{"compound": "ZnSnCl6", "space_group": "R-3", "method": "PET-MAD-S 1.6+D3(BJ) (machine-learned potential)", "unit cell volume (hexagonal axes) [Å³]": 537.1, "number of formula units Z": 3}
{"compound": "MnSn2", "space_group": "I4/mcm, #140", "method": "vdW-DF-cx", "unit cell volume (12 atoms) [Å³]": 227.5}
{"compound": "Gd5TiCo2", "space_group": "I4/mcm, #140", "method": "DFT (PBE)", "unit cell volume [Å³]": 797.4, "number of formula units Z": 4, "volume per atom [Å³]": 24.92}
{"compound": "LuRu3Si2", "space_group": "P6/mmm, #191", "method": "DFT (r2SCAN)", "unit cell volume [Å³]": 94.08, "number of atoms in the cell": 6}
{"compound": "TiSn3O8", "space_group": "Immm, #71", "method": "r2SCANh", "unit cell volume [Å³]": 277.4, "number of atoms in the cell": 24}
{"compound": "Ta5Mn4Ni", "space_group": "P4/mmm", "method": "hybrid DFT (HSE06)", "unit cell volume [Å³]": 141.6, "number of formula units Z": 1}
{"compound": "TiGe", "space_group": "Immm", "method": "DFT (PBEsol)", "unit cell volume (16 atoms) [Å³]": 259.4}
{"compound": "Na2Sr3I8", "space_group": "C2/m, #12", "method": "DFT (r2SCAN)", "unit cell volume [Å³]": 1176, "number of formula units Z": 2}